1. In(110) on ZrW2(100): r2SCAN+rVV10 work of separation 3.55 J/m2, shortest film–substrate distance 2.84 Å, work function difference (In minus ZrW2) -0.0766 eV
2. CsTlTcF6 (space group P4_2nm): r²SCAN μ_0M 0.18 T
3. MgZnSe2 (space group Pmn2_1), (010) surface, terminated by ZnSe over MgSe, from the bulk band edges: HSE06 conduction band minimum below the vacuum level 3.81 eV
4. CsPbNpTe3 (space group P2_1/m): r2SCAN+rVV10 hole effective density of states (Nv) at room temperature 8.4e+19 cm⁻³, ΔE to next VB (same spin) 0.00 eV, energy separation between the spin-up and spin-down valence-band maxima 0.91 eV
5. V4Cr3Pt (space group P4/mmm): r²SCAN average Bader charge of V 0.69 e, average Bader charge of Cr -0.22 e, average Bader charge of Pt -2.09 e
6. Xe (space group Im-3m), sheared by +1.2% between the [001] and [110] axes: HSE06+D3 computed bandgap energy 7.37 eV; vs measured: unstrained Xe (solid): band gap 9.3 eV (direct)
7. SrZnTeO5 (space group C2/c), (110) surface, terminated by SrO over Zn, from the bulk band edges: HSE06 surface ionization potential 6.76 eV
8. C21H12OS2 (space group P2/c): r2SCAN+rVV10 C 2p electron count per atom (filled states) 2.7, occupied C 2p band center relative to the valence band maximum -5.53 eV, H 1s electron count per atom (filled states) 0.7, occupied H 1s band center relative to the valence band maximum -6.71 eV, O 2p electron count per atom (filled states) 4.5, occupied O 2p band center relative to the valence band maximum -4.68 eV
9. Nb6C5 (space group P3_112): r²SCAN computed bandgap energy 0.00 eV; vs measured: Nb6C5 (phase not stated): band gap 0 eV (a metal, no gap)
10. Ba7Sn3N2 (space group Cmmm): r²SCAN ρλ along the worst axis 547 ×10⁻¹⁶ Ω m²
11. Hf2N2Se (space group P63/mmc), N on Se's site, in the growth that favours it most: r2SCAN with HSE06 band edges formation energy (charge 0, Fermi level at VBM) 3.02 eV, formation energy (charge -1, Fermi level at VBM) 3.03 eV
12. C14 WFe2: r²SCAN V_zz(W) -1.48 ×10²¹ V/m², η_Q(W) 0.00
13. Sr2SiS4 (space group P2_1/m), (010) surface: r²SCAN specific surface energy 0.38 J/m2
14. Ni6Sb (space group R-3m): r²SCAN V_zz(Sb) 3.10 ×10²¹ V/m², η_Q(Sb) 0.00, absolute value of the nuclear quadrupole coupling constant of antimony 40.7 MHz, highest ν_NQR(Sb) 12.2 MHz
15. α-PbO2-type GeO2: r²SCAN absolute value of the nuclear quadrupole coupling constant of oxygen 8.10 MHz, highest ν_NQR(O) 2.36 MHz
16. Ir(111) on a Si3N4(0001) (α-silicon nitride structure) substrate: r2SCAN+rVV10 with HSE06 band edges electron Schottky barrier 4.22 eV
17. ScMg5In2 (space group Amm2): r²SCAN Drude plasma energy ħΩ_p 4.45 eV, Fermi velocity v_F (rms) 6.27 ×10⁵ m/s, ρ·λ 16.9 ×10⁻¹⁶ Ω m², minimum plasma frequency 4.20 eV, maximum Drude plasma frequency 4.67 eV, ρλ along the most favorable axis 16.3 ×10⁻¹⁶ Ω m²
18. rock-salt SrPo: r2SCAN+rVV10 mean Sr Bader volume 21.3 Å3, mean Po Bader volume 57.7 Å3
19. BiSI (space group C2/m): rVV10 lowest q = 0 optical phonon frequency ν_opt (minus sign if imaginary) 36.20 1/cm
20. Ti2CrB2 (space group P4/mbm): r²SCAN (remark: metallic, and in good metals electrons carry most of the heat) K/G 1.16, speed of longitudinal sound waves 9.27 km/s, transverse speed of sound 5.87 km/s, Debye sound velocity v_D 6.46 km/s, Debye characteristic temperature 871 K, theoretical minimum κ_L 2.4 W m-1 K-1
21. TaIrGa (space group P-62m): PBEsol with spin–orbit coupling electron-phonon interaction constant λ_el-ph 0.46, share of the total EPC constant due to the three lowest-frequency phonon branches 22 %, critical temperature for superconductivity 0.73 K, T_c (anisotropic) 1.0 K, Tc (McMillan) 0.81 K, Allen–Dynes T_c 0.82 K
22. Y2Pt3AuSi4 (space group P-4m2): r²SCAN reflectance at 450 nm 39 %, reflectance at 550 nm 39 %, reflectance at 633 nm 47 %, reflectance at 650 nm 49 %
23. LaYMg2Ag4 (space group R-3m): r²SCAN Drude plasma frequency in the a direction 4.9 eV, c-axis plasma frequency 3.8 eV
24. KCdInCl6 (space group P312): HSE06 computed minimum direct band gap 5.097 eV
25. FeAlO3 (space group R3c): HSE06 computed bandgap energy 3.85 eV
26. Sr2MnO3Cl (space group P4/nmm): r2SCAN+U magnetic moment 0.57 Bohr magnetons per atom
27. CuCd4O5 (space group P-1): a learned potential, on a structure that the potential relaxed and DFT didn't mean atomic volume of the structure optimised with a machine-learned potential and not with DFT 12.15 A^3/atom, ΔE_f with both energy and relaxation from an ML potential instead of DFT -1.139 eV/atom, energy relative to competing phases from a machine-learning potential, on a geometry optimized with the potential but not with DFT 60 meV atom⁻¹
28. TmLuCu2O2Se2 (space group P4mm): r²SCAN average volume per atom 15.8 A^3/atom
29. La5Ag2 (space group C2/c): r²SCAN mean La Bader volume 32.0 Å3, mean Ag Bader volume 35.9 Å3
30. AgCu2MnS4 (space group I-42m): r²SCAN ε_1 at 633 nm 3.1, ε″(633 nm) 1.9
31. Mo2AlRh (space group Cmmm): PET-OMat-S (machine-learned potential) (remark: without LO-TO splitting) highest phonon wavenumber at q = 0 (without LO–TO splitting) 341 1/cm
32. Y3Rh9Ga3Si2 (space group P-62m): r²SCAN ε_1 at 633 nm 1.7, ε″(633 nm) 21